Simulation summary

According to HSE06, amorphous hafnium-silicon-nitrogen-oxygen (18.2 at.% Hf, 18.2 at.% Si, 18.2 at.% N and 45.5 at.% O) (remark: a learned potential made the glass) has a computed gap including band-tail states of 4.39 eV.

According to HSE06, a-Al0.46Si0.32Sr0.22Ox (remark: a learned potential made the glass) has a computed Eg including tail states of 5.387 eV.

According to HSE06, a-Si-Sc-Al-O-N (cation ratio Si:Sc:Al = 79:13:8, N/(N+O) = 0.26) (remark: a learned potential made the glass) has a computed Eg including tail states of 4.305 eV.

At the r2SCAN level, a-Al-Si-La-O-N (cation ratio Al:Si:La = 41:35:24, N/(N+O) = 0.34) (remark: a learned potential made the glass) shows a computed Eg including tail states of 2.882 eV.

At the HSE06 level, a-Si0.75Sc0.25Ox (remark: a learned potential made the glass) shows a computed Eg including tail states of 5.705 eV.

At the HSE06 level, a-Si-Ti-Ta-O-N (cation ratio Si:Ti:Ta = 87:8:5, N/(N+O) = 0.06) (remark: a learned potential made the glass) shows a computed Eg including tail states of 3.527 eV.

According to HSE06, amorphous Si63Ta30Ti7 oxide (remark: a learned potential made the glass) has a computed Eg including tail states of 5.39 eV.

At the HSE06 level, amorphous La40Si36Al24 oxide (remark: a learned potential made the glass) shows a computed Eg including tail states of 5.470 eV.